We ran r2SCAN+rVV10 on GeS (germanium monosulfide) (space group Pbcn, orthorhombic) and found that its unit cell volume (16 atoms) is 356.8 Å³.

We ran PBEsol on Zn2SSe (space group Pmm2) and found that its conventional cell volume is 248.8 Å³, its number of formula units Z is 3 and its volume per atom is 20.73 Å³.

We ran rVV10 on C12H8Br2AuN4 (space group P-1, triclinic) and found that its unit-cell volume is 340.5 Å³ and its number of formula units Z is 1.

When alpha-cristobalite silica (space group P4_12_12, tetragonal) is calculated with PBE, the cell volume is 184.3 Å³, the number of formula units Z is 4 and the volume per atom is 15.36 Å³.